{"compound": "intermetallic Cu5AuZnGa2", "space_group": "Cmc21", "method": "r²SCAN", "electrons per atom (filled shells, Cu 3d)": 9.8, "band centre from the Fermi level (filled shells, Cu 3d) [eV]": -3.26, "electrons per atom (filled shells, Au 5d)": 9.7, "band centre from the Fermi level (filled shells, Au 5d) [eV]": -5.23, "electrons per atom (filled shells, Zn 3d)": 10, "band centre from the Fermi level (filled shells, Zn 3d) [eV]": -7.48}
{"compound": "VCr5Mn6", "space_group": "Cmmm", "method": "r²SCAN", "electrons per atom (filled shells, V 3d)": 4.0, "band centre from the Fermi level (filled shells, V 3d) [eV]": -2.04, "electrons per atom (filled shells, Cr 3d)": 5.1, "band centre from the Fermi level (filled shells, Cr 3d) [eV]": -2.78, "electrons per atom (filled shells, Mn 3d)": 5.6, "band centre from the Fermi level (filled shells, Mn 3d) [eV]": -3.50}
{"compound": "intermetallic CaZn5", "space_group": "Pnma", "method": "r²SCAN", "electrons per atom (filled shells, Zn 3d)": 10, "band centre from the Fermi level (filled shells, Zn 3d) [eV]": -7.57}
{"compound": "In4GeSe4", "space_group": "Pa-3", "method": "r2SCAN+rVV10", "electrons per atom (filled shells, In 5s)": 1.1, "band centre from the valence band top (filled shells, In 5s) [eV]": -5.17, "electrons per atom (filled shells, In 5p)": 1.6, "electrons per atom (filled shells, Ge 4s)": 1.3, "band centre from the valence band top (filled shells, Ge 4s) [eV]": -7.99, "electrons per atom (filled shells, Ge 4p)": 3.0}